Formula, Symmetry, Functional, Bulk modulus B [GPa]
Co2RuSi2, I4/mmm, HSE06, 230
BaMg2Se3, Immm, r2SCAN+rVV10, 51
YScS3, C2/m, PET-OMAD-S+D3(BJ) (machine-learned potential), 44
Sc3Cu2Zn, P-3m1, r2SCAN, 91
Ca4RhP, P4/mmm, r2SCAN, 42
HfTi2Ni3PdAs4, Pm, r2SCAN, 146
Tc2P3, C2/m, r2SCAN, 195
ZnBeSe2, I-42d, r2SCAN, 72